Computed values

NaCdIr2O6 [C2/m]
functional: r²SCAN
net magnetic moment: 3.0 μB per formula unit

Ca2Pd6As2P3 [I4/mmm]
functional: r²SCAN
net magnetic moment: 0.00 μB per formula unit

UCo3 [R-3m]
functional: r²SCAN
net magnetic moment: 1.38 μB per formula unit

Na2CuMnS4 [C2]
functional: r²SCAN
net magnetic moment: 2.0 μB per formula unit

LiBiS2 [R-3m]
functional: r2SCAN+rVV10
net magnetic moment: 0.00 μB per formula unit

HgWO4 (mercury tungstate) [C2/c]
functional: r2SCAN+D4
net magnetic moment: 0.00 μB per formula unit

MnSn2O5 [Cc]
functional: HSE
net magnetic moment: 0.00 μB per formula unit

RhNi [P-6m2]
functional: WC
net magnetic moment: 1.51 μB per formula unit

MnCl4 (manganese tetrachloride) [P2/c]
functional: r2SCAN+rVV10
net magnetic moment: 0.00 μB per formula unit

defect stannite HgIn2Te4
functional: r2SCAN+rVV10
net magnetic moment: 0.00 μB per formula unit

CuHg2AlS4 [I-4]
functional: r2SCAN+rVV10
net magnetic moment: 0.00 μB per formula unit

YAu2Si2 [I4/mmm]
functional: r²SCAN
net magnetic moment: 0.00 μB per formula unit